- monoclinic Mn5VCl12 (No. 12): r²SCAN+U+rVV10 other spins edge below the valence band top 1.14 eV, other spins edge above the conduction band bottom 0.39 eV
- tetragonal vanadium trifluoride (VF3) (No. 88): r²SCAN+U other spins edge below the valence band top 3.81 eV, other spins edge above the conduction band bottom 1.35 eV
- monoclinic Fr3Ni2O4 (No. 11): r²SCAN+U other spins edge below the valence band top 0.03 eV, other spins edge above the conduction band bottom 0.46 eV
- trigonal CsYVBr6 (No. 149): r²SCAN+U+rVV10 other spins edge below the valence band top 1.63 eV, other spins edge above the conduction band bottom 0.05 eV
- Mn2Cr(PO4)3 (C2/c): r²SCAN+U other spins edge below the valence band top 0.03 eV, other spins edge above the conduction band bottom 0.10 eV
- NpZr2F11 (Ibam): r²SCAN+U other spins edge below the valence band top 4.46 eV, other spins edge above the conduction band bottom 0.01 eV
- K4SmNp3O12 (P-1): r²SCAN+U other spins edge below the valence band top 1.02 eV, other spins edge above the conduction band bottom 0.09 eV
- trigonal CsAgV2Cl8 (No. 147): r²SCAN+U+rVV10 other spins edge below the valence band top 0.69 eV, other spins edge above the conduction band bottom 0.83 eV
- monoclinic Na2CeVF8 (No. 10): r²SCAN+U other spins edge below the valence band top 3.84 eV, other spins edge above the conduction band bottom 1.21 eV
- monoclinic Cs2KMn3F12 (No. 15): r²SCAN+U other spins edge below the valence band top 2.37 eV, other spins edge above the conduction band bottom 1.84 eV
- monoclinic C8H18Cl3FeN2O6 (No. 5): r²SCAN+U+rVV10 other spins edge below the valence band top 0.17 eV, other spins edge above the conduction band bottom 1.38 eV
- rhombohedral Y3RuO6 (No. 148): DFT-r2SCAN other spins edge below the valence band top 0.32 eV, other spins edge above the conduction band bottom 1.58 eV